Calculated properties

DFT-HSE06 predicts that InSe3 in P1 has a total spin moment per formula unit of 0.00 μB.
DFT-r2SCAN gives cubic quadruple perovskite SrMn7O12 a total spin moment per formula unit of 27.0 μB.
DFT-r2SCAN predicts that CsHg2F3 in P4/mmm has a total spin moment per formula unit of 0.00 μB.
DFT-PBE gives Y5Pb3 in P63/mcm a total spin moment per formula unit of 0.00 μB.
DFT-r2SCAN predicts that ZrNi4 in C2/m has a total spin moment per formula unit of 0.63 μB.
r2SCAN+rVV10 gives ZnHf4Se8 in F-43m a total spin moment per formula unit of 0.00 μB.
DFT-r2SCAN predicts that PdTiCl6 in Fdd2 has a total spin moment per formula unit of 0.00 μB.
DFT-r2SCAN gives KNbSn3 in Pm-3m (remark: the magnetic order is undecided) a total spin moment per formula unit of 0.16 μB.